Simulation summary

According to r²SCAN+U, MnAlO3(OH) (Pmn21) has a unit-cell volume of 112.0 Å³ and a number of formula units Z of 2. At the r²SCAN+D3(BJ)-ATM+SOC level, NbGe2 (I4/mmm) shows a unit-cell volume (Z = 2) of 96.47 Å³. According to r2SCAN, SrTiP2O8 (P-3m1) has a unit-cell volume (12 atoms) of 156.6 Å³ and a volume per atom of 13.05 Å³. At the r²SCAN+rVV10 level, Cd2Sn2AsP3 (C2) shows a unit-cell volume (16 atoms) of 413.6 Å³ and a volume per atom of 25.85 Å³. At the PBE level, Na2ZnHfO4 (C2/m) shows a unit-cell volume (Z = 2) of 191.7 Å³ and a volume per atom of 11.98 Å³. At the rev-vdW-DF2 level, LiFeP (P4/nmm) shows a unit-cell volume (6 atoms) of 78.48 Å³. According to r2SCAN, ScNb3O6 (P6322) has a unit-cell volume of 241.6 Å³ and a number of formula units Z of 2. At the HSE06 level, AlO (I4/mmm) shows a unit-cell volume of 101.9 Å³, a number of atoms in the cell of 8 and a volume per atom of 12.74 Å³. According to HSE06, cubic spinel CdIn2O4 has a unit-cell volume (56 atoms) of 781.3 Å³. At the HSE06 level, TiIrAl (P-62m) shows a unit-cell volume (9 atoms) of 134.7 Å³. At the PBEsol level, LaNi2B2C (I4/mmm) shows a unit-cell volume of 136.5 Å³ and a number of formula units Z of 2. At the MACE-MPA-0 (machine-learned potential) level, Ag2SrO2 (P-3m1) shows a unit-cell volume (5 atoms) of 82.89 Å³. According to r²SCAN+U, CsVF4 (Pmmn) has a unit-cell volume of 395.5 Å³ and a number of formula units Z of 4. At the r²SCAN+D3(BJ) level, Mg6Te5Se (P31m) shows a unit-cell volume (12 atoms) of 381.2 Å³ and a volume per atom of 31.76 Å³. According to r²SCAN+rVV10, Fr2Pu3S6 (C2/m) has a unit-cell volume of 720.9 Å³ and a number of atoms in the cell of 22. According to r2SCAN, Lu2IrPd (P4/mmm) has a unit-cell volume of 77.04 Å³, a number of atoms in the cell of 4 and a volume per atom of 19.26 Å³. At the PBEsol level, D022 NbAl3 (I4/mmm) shows a unit-cell volume (8 atoms) of 125.3 Å³ and a volume per atom of 15.66 Å³. According to PET-OMAD-S (machine-learned potential), Nb2AsP (Pc) has a unit-cell volume of 131.2 Å³, a number of formula units Z of 2 and a volume per atom of 16.40 Å³. According to r2SCAN, Sr2VWO6 (Fm-3m) has a unit-cell volume (40 atoms) of 491.6 Å³. According to PBEsol, CoMoGe2 (P21) has a unit-cell volume (Z = 2) of 109.9 Å³. At the PET-OMat-S (machine-learned potential) level, Ag2FeGeTe4 (I-42m) (remark: not the ground state) shows a unit-cell volume of 414.8 Å³ and a number of formula units Z of 2. At the PET-MAD-S 1.6 (machine-learned potential) level, Sr5PbTe6 (P-31m) shows a unit-cell volume of 448.9 Å³ and a number of formula units Z of 1. At the r²SCAN+U+rVV10 level, FeNF2 (C2/m) shows a unit-cell volume (Z = 4) of 256.8 Å³ and a volume per atom of 16.05 Å³. At the r²SCAN+rVV10 level, RbBa2USe5 (Immm) shows a unit-cell volume (Z = 2) of 643.7 Å³.